Computed values

- NaCa2Zn2Ga9 (space group Immm): r2SCAN formation energy -0.3 eV/atom
- mercury gallium chloride (HgGaCl$_{3}$) (space group P2$_{1}$): r²SCAN+rVV10 shifted to the HSE06 gap refractive index at long wavelengths 2.05, electronic permittivity 4.20, refractive index at 589 nm 2.13, birefringence at long wavelengths 0.267, birefringence at 589 nm 0.340, Abbe number 18
- CaPt$_{7}$(SO$_{4}$)$_{8}$ (space group P$\bar{1}$): HSE06 volume 15 Å³/atom
- cesium rubidium cerium chloride (Cs$_{2}$RbCeCl$_{6}$) (space group Fm$\bar{3}$m): r²SCAN+U shifted to the HSE06 gap refractive index at long wavelengths 1.52, electronic permittivity 2.33, refractive index at 589 nm 1.54, Abbe number 59, onset of direct absorption at 1 per μm 5.82 eV, calculated onset above band gap 1.30 eV